r²SCAN+rVV10 predicts that C12H18ClIrO (P-1, triclinic) has a NN H–C separation of 1.09 Å, a NN C–O separation of 1.16 Å, a distance between nearest carbon atoms of 1.42 Å, a NN Ir–C separation of 1.83 Å and a NN Ir–Cl separation of 2.39 Å.
r²SCAN+U+rVV10 gives HgMn4Br8 (R-3m, rhombohedral) a NN Mn–Br separation of 2.69 Å and a NN Hg–Br separation of 3.68 Å.
DFT-r2SCAN predicts that Fr2AgGa3F12 (R-3m, rhombohedral) has a NN Ga–F separation of 1.83 Å, a NN Ag–F separation of 2.47 Å and a NN Fr–F separation of 3.07 Å.
DFT-r2SCAN gives BaB2S4 (Cc, monoclinic) a NN B–S separation of 1.79 Å and a NN Ba–S separation of 3.22 Å.
DFT-r2SCAN predicts that LiInAs2O7 (C2) has a NN As–O separation of 1.66 Å, a NN In–O separation of 2.10 Å and a NN Li–O separation of 2.13 Å.
DFT-r2SCAN predicts that Bi2TiO5 (C2/c, monoclinic) has a NN Ti–O separation of 1.81 Å and a NN Bi–O separation of 2.17 Å.
DFT-r2SCAN gives Sr2CaPd (Cmcm, orthorhombic) a NN Ca–Pd separation of 2.90 Å and a NN Sr–Pd separation of 3.22 Å.
DFT-r2SCAN predicts that NiAu2Zn4 (I4/mmm, tetragonal) has a NN Ni–Zn separation of 2.45 Å and a NN Au–Zn separation of 2.68 Å.
DFT-r2SCAN gives Sc4IrPt5 (C2/m, monoclinic) a NN Sc–Pt separation of 2.59 Å, a NN Sc–Ir separation of 2.71 Å and a NN Ir–Pt separation of 2.79 Å.
DFT-r2SCAN predicts that AgCuNi2F8 (Cmmm, orthorhombic) has a NN Cu–F separation of 1.93 Å, a NN Ni–F separation of 1.96 Å and a NN Ag–F separation of 2.18 Å.
DFT-r2SCAN gives potassium monofluorophosphate (Pnma, orthorhombic) a NN P–O separation of 1.51 Å, a NN P–F separation of 1.64 Å, a NN K–F separation of 2.66 Å and a NN K–O separation of 2.67 Å.
DFT-r2SCAN predicts that SrMgPdAg (R3m, rhombohedral) has a NN Mg–Pd separation of 2.70 Å, a NN Mg–Ag separation of 2.77 Å and a NN Sr–Pd separation of 3.14 Å.